First-principles data

La$_2$Pd$_4$InGa$_3$ (space group P$\bar{4}$m2), (100) surface, LaPd$_2$Ga$_2$ termination above LaPd$_2$InGa and, on the other side, LaPd$_2$InGa termination above LaPd$_2$Ga$_2$ by r²SCAN => average surface energy 1.09 J/m², average isotropic surface stress (positive = tensile) 0.9 N/m
InGaAl₃Sb₅ (space group Cm), (001) plane strained biaxially by -0.8% by r²SCAN => lattice parameter along the a axis 22.75 Å, lattice constant b 4.382 Å, c-axis lattice parameter 6.289 Å, volumetric mass density 4.811 g/cm3, mean nearest-neighbour (NN) spacing 2.675 Å, shortest bond length from In to its first coordination sphere 2.792 Å
Y$_4$PtGa$_3$ (space group Pmm2) by r²SCAN => plasma frequency ω$_p$ 2.55 eV, root-mean-square Fermi velocity 2.71 ×10⁵ m/s, ρ·λ 22.5 ×10⁻¹⁶ Ω m², ω$_p$,min 1.34 eV, max. plasma freq. 3.43 eV, product of bulk resistivity and mean free path (ρ$_{0λ}$) along the optimal axis 13.0 ×10⁻¹⁶ Ω m²
BaSr$_2$F$_6$ (space group I4/mmm) by HSE => theoretical minimum vertical gap between the valence and conduction bands 8.80 eV, theoretical E$_g$^SOC 8.65 eV
Ga$_{23}$Si$_2$As$_{12}$P$_{11}$ (space group P3m1), (01$\bar{1}$3) surface by r²SCAN (remark: may be polar) => surface energy σ 0.95 J/m²
NaTaVO$_5$ (space group C2/c) by r2SCAN+U shifted to the HSE06 gap => theoretical excess of the optical onset over the energy gap 0.14 eV, photon energy hν at the 10 per micron onset of direct absorption 2.52 eV, α$_{dir}$(589 nm) 0.00 per μm, ideal PCE at 0.5 μm absorber thickness (direct transitions only) 12.0 %
ordered Sr$_{0.75}$Ca$_{0.25}$O (space group Cmmm), O vacancy defect, site 4i at 0 0.26 0, in the growth that favours it most by r2SCAN with HSE06 band edges (remark: further charges may be stable) => charge-state +2 formation energy (E$_F$ at the VB maximum) -5.23 eV, charge-state +1 formation energy (E$_F$ at the VB maximum) -2.90 eV, charge-state 0 formation energy (E$_F$ at the VB maximum) 1.13 eV
SrMoS$_3$ (space group Pm$\bar{3}$m), at 1.5 GPa by HSE03 => density of states within about 0.2 eV of the Fermi energy 0.449 states/eV per atom
tetragonal zircon BiVO$_4$, N-on-O substitution, in the growth that favours it most by r2SCAN with HSE06 band edges => defect formation enthalpy with the Fermi energy at midgap 2.84 eV
SrY$_2$S$_4$ (space group Cmcm), Zr-on-Y substitution, in the growth that favours it most by r2SCAN+rVV10 with HSE06 band edges (remark: further charges may be stable) => charge-state +1 formation energy (E$_F$ at the VB maximum) -1.72 eV, charge-state 0 formation energy (E$_F$ at the VB maximum) 0.14 eV
Bi2AsS2 (space group C2/m), electrons by HSE06 + spin-orbit coupling => thermoelectric power at 900 K and a carrier density of 1e+18 cm⁻³ -36 uV/K, thermoelectric power at 900 K and a carrier density of 1e+19 cm⁻³ -79 uV/K, thermoelectric power at 900 K and a carrier density of 1e+20 cm⁻³ -174 uV/K, thermoelectric power at 900 K and a carrier density of 1e+21 cm⁻³ -76 uV/K
VZr$_2$CN$_2$ (space group Imm2) by r²SCAN => density of states within about 0.2 eV of the Fermi energy 0.496 states/eV per atom, unscreened plasma energy averaged over polarisation directions 4.531 eV, directionally averaged resistivity–mean free path product 10.80 10⁻¹⁶ Ω m²
La$_3$YSe$_6$ (space group Pnnm) by r2SCAN+rVV10 => effective hole mass parallel to b 0.29 mₑ, hole eff. mass (c direction) 0.98 mₑ, a-axis hole mass m$_h$,a 1.0 mₑ
SrMgAgZn (space group R3m) by r²SCAN => electronic density of states at the Fermi level N(E$_F$) 0.52 per eV per atom
Sc$_3$CrO$_6$ (space group R$\bar{3}$) by r2SCAN+U => N$_V$ (300 K) 3.7e+20 per cm³, separation of the two highest valence bands in the VBM spin channel 0.04 eV, depth of the opposite-spin valence-band top below the VBM 1.34 eV
ZnMoO4 (space group P2/c), (010) surface, ending in 2 O over Zn by r²SCAN => surface energy σ 0.40 J/m²